CsTl2GaF6 (R-3m) was studied in DFT (r2SCAN), where its energy above the convex hull equals 13 meV per atom, its crystal binding energy relative to isolated atoms equals 3.89 eV atom⁻¹, its D_calc equals 5.77 g cm⁻³ and its formation energy per atom including spin-orbit coupling equals -2.553 eV atom⁻¹. CuCaTeF (P4/nmm, #129) ((001) in-plane biaxial strain of +1.5%, no out-of-plane cell relaxation) was studied in vdW-DF3-opt2, where its strain energy equals 3.058 meV per atom and its ⟨σ∥⟩ (tension positive) equals 2.127 GPa. CdZnMo3O8 (P63mc) was studied in r²SCAN+U, where its net magnetic moment μ equals 0.00 μB/atom. Within perturbation theory (r²SCAN), Pb7Bi4Te13 (P-1) (temperature: 600, bands: hse06, carriers: electrons, doping: 19) is found to have an ε∞ (AMSET input) of 23.1. Within hybrid DFT (HSE06), K4BiTa3O12 (Im-3m) is found to have a calculated band gap of 2.31 eV. HfAuSi (C2/m) was studied in DFT (r2SCAN), where its average volume per atom equals 17.0 Å^3/atom. Within r²SCAN shifted to the HSE06 gap, K2Cu(SeO4)2·6H2O (P21/c) is found to have an energy at which direct absorption first reaches 1 per micrometre of 6.27 eV, a calculated absorption onset energy minus bandgap of 1.67 eV, an energy at which direct absorption first reaches 10 per micrometre of 8.02 eV, a direct absorption coefficient at 589 nm of 0.00 per μm and a theoretical maximum power conversion efficiency of a 0.5 μm thick solar cell from direct absorption of 0.0 %. Bi10Te3 (R-3m, #166) was studied in r²SCAN+rVV10, where its net magnetic moment μ equals 0.00 μB/atom. SrSbH (P1, #1) was studied in DFT (LDA), where its mean density of states in a window of roughly ±0.4 eV centred on EF equals 0.137 states/eV per atom. Within r²SCAN with HSE06 band edges, F on O's site in delafossite AgAlO2 (R-3m) (in equilibrium with the phases into which the crystal would decompose) (remark: further charges may be stable) is found to have a formation energy with the Fermi level at midgap of 1.32 eV. Within r²SCAN+rVV10, ordered Cs0.5K0.5SnBi (P3m1, #156) is found to have a mh (∥ ab) of 0.28 m_e and a hole eff. mass (c direction) of 0.12 m_e. Within hybrid DFT (HSE06), PbSn2MgTe4 (P2/m, #10) (remark: doubtful: the gap is so narrow that the bands may be inverted) is found to have an electron effective mass of 0.20 m_e. Within DFT (r2SCAN), Mg2Ca6Sr (C2/m, #12) is found to have a C11 of 30.6 GPa, a C12 of 14.7 GPa, a C13 of 11.9 GPa, a C22 of 29.2 GPa, a C23 of 15.7 GPa and a C33 of 31.7 GPa. Mo4GaTe8 (F-43m, #216) was studied in hybrid DFT (HSE06), where its calculated smallest valence-to-conduction band separation at the same k-point equals 0.77 eV. Within DFT (r2SCAN), Pb2AuCs (Cmcm, #63) is found to have a formation energy from the elements of -0.32 eV atom⁻¹. ordered Cs0.5Rb0.5AuO2 (Amm2, #38) was studied in DFT (r2SCAN), where its highest Γ-point phonon frequency of the simulation cell equals 604.3 1/cm and its mixing enthalpy with respect to Cmcm RbAuO2 and Cmcm CsAuO2 equals 7.084 meV per atom. CrFrF4 (P-62m, #189) was studied in r²SCAN+U, where its electron effective mass equals 1.70 m_e. Within r²SCAN+U, NiB4O7 (P6522) is found to have a closest B–O contact distance of 1.43 Å and a closest Ni–O contact distance of 2.02 Å. A neutral Ni-on-Al antisite defect (13-fold site) in Al4Ni (I4/mmm, #139) (45-atom supercell) was studied in OFR2, where its mean density of states in a window of roughly ±0.4 eV centred on EF equals 0.393 states/eV per atom. Within DFT (r2SCAN), GaZn3Ir2 (C2/c, #15) is found to have a g(EF) of 0.37 per eV per atom. Within r²SCAN+U, triclinic WCuO4 (P-1, #2) is found to have a D_calc of 7.73 g cm⁻³ and an energy above the convex hull of competing phases of -7 meV per atom. In the lab, WCuO4 (P-1) shows a density of 7.5 g/cm³ (298 K). Within DFT (r2SCAN), CaLa2O2 (I4/mmm) is found to have a mean density of states in a window of roughly ±0.2 eV centred on EF of 0.825 states/eV per atom. CsTlCuCl6 (C2) was studied in r²SCAN+rVV10, where its energy above the convex hull equals 51 meV per atom, its crystal binding energy relative to isolated atoms equals 2.89 eV atom⁻¹, its D_calc equals 3.59 g cm⁻³ and its formation energy per atom including spin-orbit coupling equals -1.201 eV atom⁻¹. BiK3Se3 (P2_13, #198) was studied in r²SCAN+rVV10, where its one-dimensional rms displacement of K atoms at 298 K equals 0.156 Å, its one-dimensional rms displacement of Bi atoms at 298 K equals 0.141 Å and its one-dimensional rms displacement of Se atoms at 298 K equals 0.146 Å. The (011) surface plane of SnAu8S6 (Pna2_1, #33) was studied in DFT (r2SCAN) (remark: may be polar), where its surface energy equals 0.30 J/m². Li5NI2 (Immm, #71) was studied in DFT (r2SCAN), where its conduction-band effective mass along c equals 0.43 m_e, its electron effective mass along the a axis equals 0.44 m_e and its effective mass of electrons along the crystallographic b axis equals 0.45 m_e. Within r²SCAN + spin-orbit coupling, holes in CaTi2SnO6 (Amm2) is found to have a thermoelectric power (TEP) at 900 K with doping of 1e+18 per cubic centimetre of 702 μV K⁻¹, a thermoelectric power (TEP) at 900 K with doping of 1e+19 per cubic centimetre of 504 μV K⁻¹, a thermoelectric power (TEP) at 900 K with doping of 1e+20 per cubic centimetre of 307 μV K⁻¹ and a thermoelectric power (TEP) at 900 K with doping of 1e+21 per cubic centimetre of 127 μV K⁻¹. Within DFT (r2SCAN), GdRuO4 (C2/c) is found to have a m*_DOS (electrons) of 3.2 m_e, an effective density of states for electrons at T = 300 K of 1.4e+20 per cm³, a spacing of the two lowest conduction bands in the spin channel of the CBM of 0.33 eV, a valence-band hole effective mass of 8.7 m_e, a DOS effective mass m*_DOS (holes) of 8.0 m_e and an effective density of states in the valence band at 300 K of 5.6e+20 per cm³. Cu2HfGa (P63/mmc) was studied in DFT-PBEsol, where its formation energy from the elements equals -0.33 eV atom⁻¹. Within HISS, Ni4MoV (Pmmn, #59) is found to have a calculated band gap of 0.00 eV. CsSb2Cl7 (Pnma, #62) was studied in hybrid DFT (HSE06), where its calculated smallest valence-to-conduction band separation at the same k-point equals 4.39 eV and its calculated Eg (with SOC) equals 4.29 eV. BaYAgSeS2 (Cmcm) was studied in r²SCAN+rVV10, where its energy above the convex hull equals 40 meV per atom, its crystal binding energy relative to isolated atoms equals 4.96 eV atom⁻¹ and its D_calc equals 5.24 g cm⁻³.